Simulation summary

1. Cs₂TeO₃ (cesium tellurite) (space group P31m, no. 157): PBEsol, harmonic upper bound over lower bound of the lowest phononic bandgap from DFT-PBEsol (taken as 1 without a gap) 1.7, zero-point vibrational energy calculated with PBEsol 38.8 meV/atom, S_vib (298 K, PBEsol) 235.8 J/(mol K)
2. KAuTe2 (space group P4/mbm), element: K: PBEsol, harmonic upper bound over lower bound of the lowest phononic bandgap from DFT-PBEsol (taken as 1 without a gap) 1.19, zero-point vibrational energy calculated with PBEsol 17.8 meV/atom, S_vib (298 K, PBEsol) 194.8 J/(mol K), K-projected mean phonon frequency from PBEsol 91 cm^-1, K-sublattice mean force constant with the PBEsol functional 20 N/m, K RMS thermal displacement per Cartesian direction at 0 K from PBEsol 0.0718 Å
3. ThCr2Si2-type SmCo₂P₂: PBEsol, harmonic upper bound over lower bound of the lowest phononic bandgap from DFT-PBEsol (taken as 1 without a gap) 1.33, zero-point vibrational energy calculated with PBEsol 44.6 meV/atom, S_vib (298 K, PBEsol) 126.5 J/(mol K)
4. Ac1 Cs2 S4 Y1 (space group R3̄m, no. 166): PBEsol, harmonic upper bound over lower bound of the lowest phononic bandgap from DFT-PBEsol (taken as 1 without a gap) 1.12, zero-point vibrational energy calculated with PBEsol 25.8 meV/atom, S_vib (298 K, PBEsol) 317.6 J/(mol K), isochoric heat capacity at T = 298 K from harmonic lattice dynamics (DFT-PBEsol) 190.4 J/(mol K)
5. LiVO₃ (lithium metavanadate) (space group Cmce, no. 64): PBEsol, harmonic upper bound over lower bound of the lowest phononic bandgap from DFT-PBEsol (taken as 1 without a gap) 1.04, zero-point vibrational energy calculated with PBEsol 75.1 meV/atom, S_vib (298 K, PBEsol) 93.5 J/(mol K)
6. Mg1 Rh1 Ru1 Sb1 (space group P4/nmm, no. 129), element: Sb: PBEsol, harmonic upper bound over lower bound of the lowest phononic bandgap from DFT-PBEsol (taken as 1 without a gap) 1.39, zero-point vibrational energy calculated with PBEsol 34.5 meV/atom, S_vib (298 K, PBEsol) 123.2 J/(mol K), Sb-projected mean phonon frequency from PBEsol 158 cm^-1, Sb-sublattice mean force constant with the PBEsol functional 195 N/m, Sb RMS thermal displacement per Cartesian direction at 0 K from PBEsol 0.0313 Å
7. Lu2CdTiO6 (space group R3): PBEsol, harmonic upper bound over lower bound of the lowest phononic bandgap from DFT-PBEsol (taken as 1 without a gap) 1.17, zero-point vibrational energy calculated with PBEsol 58.8 meV/atom, S_vib (298 K, PBEsol) 225 J/(mol K)
8. Li₂ZrN₂ (lithium zirconium nitride) (space group P3̄m1, no. 164): PBEsol, harmonic upper bound over lower bound of the lowest phononic bandgap from DFT-PBEsol (taken as 1 without a gap) 1, zero-point vibrational energy calculated with PBEsol 77.1 meV/atom, S_vib (298 K, PBEsol) 70.5 J/(mol K), isochoric heat capacity at T = 298 K from harmonic lattice dynamics (DFT-PBEsol) 89.0 J/(mol K)
9. Li1 N2 V1 (space group Pna2₁, no. 33): PBEsol, harmonic upper bound over lower bound of the lowest phononic bandgap from DFT-PBEsol (taken as 1 without a gap) 1.02, zero-point vibrational energy calculated with PBEsol 79.2 meV/atom, S_vib (298 K, PBEsol) 61.2 J/(mol K), isochoric heat capacity at T = 298 K from harmonic lattice dynamics (DFT-PBEsol) 70.0 J/(mol K)
10. Zr₃AlC₂ MAX phase, element: Al: PBEsol, harmonic upper bound over lower bound of the lowest phononic bandgap from DFT-PBEsol (taken as 1 without a gap) 1.03, zero-point vibrational energy calculated with PBEsol 59.2 meV/atom, S_vib (298 K, PBEsol) 127.8 J/(mol K), isochoric heat capacity at T = 298 K from harmonic lattice dynamics (DFT-PBEsol) 120.0 J/(mol K), Al-projected mean phonon frequency from PBEsol 176 cm^-1, Al RMS thermal displacement per Cartesian direction at 298 K from PBEsol 0.124 Å